crystal & space group & method & result \\
\hline
CuAu3Te2 & No. 166 & r2SCAN+rVV10 & number of electrons in occupied 5p states per Te atom 4.4; DOS-weighted average of E − E_VBM over occupied Te 5p states -3.07 eV \\
Cu5ZnGa2 & No. 139 & r²SCAN & number of electrons in occupied 3d states per Cu atom 9.7; occupied Cu 3d band center relative to the Fermi level -3.54 eV; number of electrons in occupied 3d states per Zn atom 10; occupied Zn 3d band center relative to the Fermi level -8.02 eV; number of electrons in occupied 4s states per Ga atom 1.4; occupied Ga 4s band center relative to the Fermi level -7.29 eV \\